Calculated properties

| crystal | space group | case | theory | remark | room-temperature resistivity [μΩ cm] |
|---|---|---|---|---|---|
| CaRh2P2 | No. 139 | - | r²SCAN | - | 63.0 |
| YPd3P | No. 107 | - | GGA-PBEsol | - | 31.1 |
| Zr6GaBi2 | No. 189 | - | r²SCAN | - | 58.0 |
| Sc2TiN | Immm | on the lattice of Sc2ZrN | GGA-PBEsol | - | 58.1 |
| Zn2Y | No. 227 | - | GGA-PBEsol | - | 40.1 |
| La2ScGe2 | Immm | - | r²SCAN | - | 53.5 |
| W5Mo3 | No. 229 | - | GGA-PBEsol | - | 5.6 |
| HfZrB4 | P6/mmm | - | GGA-PBEsol | - | 4.9 |
| Ta3B2 | No. 127 | - | r²SCAN | - | 9.2 |
| Sc2AgSi2 | No. 127 | - | GGA-PBEsol | - | 30.1 |
| A15 Ta3Pt | - | - | GGA-PBEsol | doubtful | 270.8 |
| Y3RuAu2 | No. 123 | - | GGA-PBEsol | - | 18.7 |
| ZrCu2Zn3 | P6/mmm | - | r²SCAN | - | 26.0 |
| L12 scandium trialuminide | No. 221 | - | GGA-PBEsol | - | 6.3 |
| PdZn3 | No. 194 | - | GGA-PBEsol | - | 7.4 |
| Y2Sb | No. 129 | - | GGA-PBEsol | - | 44.2 |